formula; space group; functional; remark; direct absorption onset at α = 1 μm⁻¹ [eV]; computed absorption edge offset above Eg [eV]; direct absorption onset at α = 10 μm⁻¹ [eV]; α_dir(589 nm) [per μm]; ideal solar cell efficiency for a 0.5 μm thick absorber with direct absorption only [%]
MgCr2O(PO4)2; #62; r2SCAN+U shifted to the HSE06 gap; -; 4.44; 0.46; 4.85; 0.00; 0.0
CsBrO3; #160; r2SCAN shifted to the HSE06 gap; -; 5.63; 0.00; 5.87; 0.00; 0.0
SrGa2Se2S2; Cccm; r2SCAN+rVV10 shifted to the HSE06 gap; -; 4.06; 0.83; 4.21; 0.00; 0.0
TlMgInCl6; #163; r2SCAN+rVV10 shifted to the HSE06 gap; -; 4.43; 0.19; 4.67; 0.00; 0.0
Gd6MgSi2S14; #143; r2SCAN shifted to the HSE06 gap; -; 3.17; 0.24; 3.45; 0.00; 2.7
apatite-type Sr5(AsO4)3F; -; r2SCAN shifted to the HSE06 gap; -; 6.46; 0.37; 7.00; 0.00; 0.0
Cs2LiIrBr6; #164; r2SCAN+rVV10 shifted to the HSE06 gap; -; 3.30; 0.26; 4.48; 0.00; 2.2
Hf2ON2; #1; r2SCAN shifted to the HSE06 gap; -; 3.69; 0.61; 4.15; 0.00; 1.0
MgCr2O7; #4; r2SCAN shifted to the HSE06 gap; -; 3.79; 0.11; 3.89; 0.00; 0.3
Ca10V6O25; #174; r2SCAN shifted to the HSE06 gap; -; 3.81; 0.03; 5.53; 0.00; 0.2
BiAlO3; #15; r2SCAN shifted to the HSE06 gap + SOC; -; 3.10; 0.08; 3.92; 0.00; 3.3
Rb4Nd3ErO8; #166; r2SCAN shifted to the HSE06 gap; 4f levels left out; 4.91; 0.09; 5.34; 0.00; 0.0
AgPO3; Pnma; r2SCAN shifted to the HSE06 gap; -; 4.97; 1.33; 6.09; 0.00; 0.0
FrK2VO4; I-42m; r2SCAN+U shifted to the HSE06 gap; -; 5.29; 0.04; 5.45; 0.00; 0.0
C5H9LuN2O8; C2221; r2SCAN+rVV10 shifted to the HSE06 gap; -; 6.44; 0.11; 6.82; 0.00; 0.0
SrV(AsO4)2; C2/m; r2SCAN+U shifted to the HSE06 gap; -; 3.29; 0.17; 4.34; 0.00; 1.0